| compound | space group | case | method | remark | result |
|---|---|---|---|---|---|
| orthorhombic Sn2Ge2SSe2Te | Pmm2, orthorhombic | - | r²SCAN | - | softest optical mode frequency at q = 0 (negative if unstable) -142.6 cm^-1 |
| Hf | P6/mmm | at 600 K | r²SCAN | metallic, and in good metals electrons carry most of the heat; by r2SCAN, their part is 20 W/(m K) at 300 K; the lattice part leaves out scattering by electrons, so may be too high | a-axis phonon thermal conductivity κph 3.1 W m⁻¹ K⁻¹; lattice thermal conductivity along [010] 3.1 W m⁻¹ K⁻¹; κL,c 7.4 W m⁻¹ K⁻¹ |
| tetragonal Li6Si2O7 | P-421m, tetragonal | valence-band holes | r²SCAN with spin–orbit coupling | The holes are so heavy that they may hop rather than move in bands, which the calculation assumes | thermopower at 900 K for a doping level of 1e+18 cm⁻³ 885 uV/K; thermopower at 900 K for a doping level of 1e+19 cm⁻³ 686 uV/K; thermopower at 900 K for a doping level of 1e+20 cm⁻³ 488 uV/K; thermopower at 900 K for a doping level of 1e+21 cm⁻³ 290 uV/K |
| tetragonal barium platinum indium germanide (BaPtIn2Ge) | I4mm, tetragonal | - | r²SCAN | - | CIELAB lightness 80; CIELAB a* -3; b* 3; C* value in CIELAB color space 4 |
| Sr2CoAuP | P4/mmm | - | PBEsol | without LO-TO splitting | highest-frequency Γ mode without LO–TO splitting 632 cm^-1 |
| trigonal CdZn2S2Te | P3m1, trigonal | neutral v(Zn) defect (next to 3 S and 1 Te), calculated in a cell of 24 atoms | r²SCAN | - | mean radial displacement of the defect's first coordination shell (positive outward) -0.030 Å; maximum change in position of a host atom 0.264 Å |
| TmBiTe3 | R3m | - | r²SCAN+rVV10 | 4f moments left out | magnetization M 0.0 μ_B/atom |
| rhombohedral thallium bismuth telluride (TlBiTe2) | R-3m, rhombohedral | - | r²SCAN+rVV10 | - | atomic volume 35 Å3/atom |
| tetragonal CuAlTeO6 | P42nm, tetragonal | (100) slab, outermost layer 3 O, subsurface CuAlTe, pattern: 1 of 2 that end so | r²SCAN | - | surface energy 1.4 J/m^2 |
| monoclinic intermetallic Ca2Rh2Ga3 | C2/m, monoclinic | - | r²SCAN | - | unscreened plasma frequency 3.63 eV; rms band velocity at the Fermi level 5.31 ×10⁵ m/s; ρ0 × λ 21.2 ×10⁻¹⁶ Ω m²; smallest principal plasma frequency 2.88 eV; plasma frequency along the direction where it is highest 4.39 eV; ρλ along the most favorable axis 15.5 ×10⁻¹⁶ Ω m² |
| tetragonal cesium indium selenide (CsInSe) | P4/nmm, tetragonal | - | SCAN | - | atomic volume 38 Å3/atom |
| monoclinic barium iridium oxide (Ba4Ir3O10) | P21/c, monoclinic | - | r²SCAN | - | F_vib including zero-point energy at 50 K 53 meV/atom; F_vib including zero-point energy at 100 K 50 meV/atom; F_vib including zero-point energy at 200 K 35 meV/atom; F_vib including zero-point energy at 298 K 13 meV/atom; F_vib including zero-point energy at 600 K -95 meV/atom; F_vib including zero-point energy at 1000 K -295 meV/atom |
| TiW2C2 | Immm | - | PET-OMAD-S (machine-learned potential) | without LO-TO splitting | highest-frequency Γ mode without LO–TO splitting 715 cm^-1 |
| AlB2-type LuB2 | - | - | r²SCAN+SOC | - | DOS within ~0.4 eV of EF 0.256 states/eV per atom |
| hexagonal intermetallic LaRh2Al3 | P6/mmm, hexagonal | - | r²SCAN | - | n(Al 3p) per atom summed over filled states 2.1; occupied Al 3p band center relative to the Fermi level -3.43 eV |
| cubic intermetallic ScFe4In | F-43m, cubic | - | r²SCAN | - | reflectance at a wavelength of 450 nm 47 %; reflectance at a wavelength of 550 nm 52 %; reflectance at a wavelength of 633 nm 58 %; reflectance at a wavelength of 650 nm 58 % |
| beta-MgMoO4 | C2/m | electrons | HSE06 with spin–orbit coupling | - | thermopower at 600 K for a doping level of 1e+18 cm⁻³ -753 uV/K; thermopower at 600 K for a doping level of 1e+19 cm⁻³ -555 uV/K; thermopower at 600 K for a doping level of 1e+20 cm⁻³ -358 uV/K; thermopower at 600 K for a doping level of 1e+21 cm⁻³ -170 uV/K |
| tetragonal BaSrMnCu2As2O2 | I4mm, tetragonal | - | r²SCAN | - | saturation magnetization 0.29 T; spin polarization of the density of states at the Fermi level 29 % |
| monoclinic NaMgBO3 | C2/c, monoclinic | - | r²SCAN | - | minimum B–O interatomic distance 1.38 Å; minimum Mg–O interatomic distance 2.07 Å; minimum Na–O interatomic distance 2.50 Å |
| rhombohedral potassium barium beryllium fluoride (K2BaBe2F8) | R-3m, rhombohedral | - | r²SCAN | - | energy separation between the two highest valence bands 0.00 eV |
| orthorhombic scandium palladium silicide (Sc2PdSi) | Amm2, orthorhombic | - | r²SCAN | - | CIELAB lightness 77; CIELAB a* -2; b* 5; C* value in CIELAB color space 6 |
| Sc2O3 | Ia-3 | F migration by the vacancy mechanism, bixbyite, on O's site, paired with a vacancy of O, charge +3 | HSE06 | The guest and the vacancy have formal charges of one sign, so they may repel, and be kept together only by the definition | energy barrier for three-dimensional migration 1.09 eV; energy of the highest-lying transition state in which the impurity atom moves 0.88 eV |
| La2MgPdO6 | R-3 | at 300 K | r²SCAN | - | a-axis κph within one 100 nm crystallite 1.5 W m⁻¹ K⁻¹; lattice thermal conductivity κL of an individual 100 nm crystallite along the b axis 1.5 W m⁻¹ K⁻¹; κL ∥ c (within one 100 nm grain) 1.8 W m⁻¹ K⁻¹ |
| monoclinic rubidium yttrium gallium bromide (Rb2YGaBr6) | P21/c, monoclinic | - | r²SCAN+rVV10 | - | electron effective mass along b 0.59 m_e; conduction-band effective mass at 2° from the a axis 0.99 m_e; electron m* at 2° relative to the a–b plane normal 2.5 m_e |